Computed values

| Crystal | Symmetry | Functional | Absorption of a small sphere in water (400 to 700 nm) [μm²/μm³] | Absorption of a small sphere in water (700 to 1350 nm) [μm²/μm³] |
|---|---|---|---|---|
| In3Pt12Ge | P4/mmm, #123 | r²SCAN | 10 | 3.0 |
| Zn2AuIr | P4/mmm, #123 | r²SCAN | 21 | 5.2 |
| Ba2Au3Zn4In | P-4m2 | r²SCAN | 22 | 4.5 |
| ordered BaAu2Sn1.5Ge0.5 | P-4m2, #115 | r²SCAN | 22 | 6.6 |
| Bi2BaRb2O7 | I4/mmm, #139 | r²SCAN | 5.4 | 4.8 |
| Zn4Pd5Fe | P4/mmm, #123 | r²SCAN | 21 | 4.6 |
| Hf4Pd15Au | P4/mmm | r²SCAN | 8.1 | 3.3 |
| ZrSb2 (zirconium diantimonide) | I4/mcm, #140 | r²SCAN | 9.1 | 2.4 |